Simulation summary

In3Ir2Ag (P4/mmm) / PBEsol / unit cell volume 105.1 Å³ / number of atoms in the cell 6
MgNb2O6 (C2/m) / HSE06 / unit cell volume (18 atoms) 222.5 Å³
Hf2SnSiO8 (Cmm2) / PET-OMat-S (machine-learned potential) / unit-cell volume 273.9 Å³ / number of formula units Z 2
RbNaZnO2 (C2/c) / vdW-DF3-opt1 / unit cell volume (20 atoms) 311.8 Å³
SnGe2N4 (P2_1/m) / PBEsol / cell volume V (14 atoms) 192.0 Å³
Sr2CoFeF9 (P21) / PBE+U / cell volume 373.1 Å³ / number of atoms in the cell 26
KGe2N3 (Cmc2_1) / r²SCAN / volume of the conventional unit cell 313.2 Å³ / number of atoms in the cell 24
CdZn3Se4 (P-4m2) / LDA / unit cell volume 182.9 Å³ / number of formula units Z 1